Compound & Space group & System & Functional & Result & lab value \\
\hline
bismuth selenide (Bi2Se3) & C2/m, #12 & - & HSE06 with spin-orbit coupling & theoretical band gap 0.57 eV & Bi2Se3 (tetradymite, R-3m): band gap 0.27 eV (298 K) \\
Nb3Si2 (100) & P4/mbm, #127 & Nb-terminated, with Si beneath and, on the other side, Si-terminated, with Nb beneath & r2SCAN & average surface energy of the two slab faces 2.41 J/m2; mean direction-averaged surface stress (tensile positive) 2.4 N/m & - \\
bismuth tellurobromide (BiTeBr) & P21/m, #11 & - & LDA (VWN) & theoretical band gap 1.06 eV & BiTeBr (CdI2 type): band gap 0.6 eV (approximate) \\
Sr2Eu(AsO4)2 & R-3m, #166 & - & r2SCAN & small-sphere absorption in water over the 400–700 nm range 2.0 μm²/μm³; small-sphere absorption in water over the 700–1350 nm range 0.45 μm²/μm³ & - \\
In3TeSeS & P3m1, #156 & - & r2SCAN & formation energy from the elements -0.48 eV/atom & - \\
CsRb2Bi & Fm-3m, #225 & - & r2SCAN+rVV10 shifted to the HSE06 gap & long-wavelength refractive index 2.77; ion-clamped dielectric constant 7.67; real part of the complex refractive index at 589 nm 3.37; optical absorption edge at 1 μm⁻¹ (direct transitions only) 1.08 eV; theoretical absorption threshold measured from the band-gap energy 0.15 eV; optical absorption edge at 10 μm⁻¹ (direct transitions only) 1.71 eV & - \\
Mg5PdPt6 & Immm, #71 & - & r2SCAN & ρλ along the worst axis 16.8 ×10⁻¹⁶ Ω m² & - \\
ZnMnSnF6 & P-31c & - & r2SCAN+U & theoretical minimum direct energy gap 3.68 eV; theoretical band gap with SOC 3.09 eV & - \\